DFT results

Compound, Space group, Method, Mean plasma frequency [eV]
WRe₂Rh₃, No. 13, "r2SCAN, from the Fermi surface", 5.45